Computed values

At the r2SCAN meta-GGA level, monoclinic NiPt3Si4 (space group P21/m, #11) (at 600 K) shows a 3rd-order/2nd-order force ratio in percent for thermal displacements with classical statistics of 26, a percentage contribution of four-phonon processes to the scattering of heat-carrying phonons of 14 and a coherence contribution to lattice thermal conductivity in percent of 11.
At the r²SCAN+SOC level, rhombohedral RaSrPo2 (space group R-3m, #166) shows a SOC-corrected r2SCAN band gap of 1.21 eV.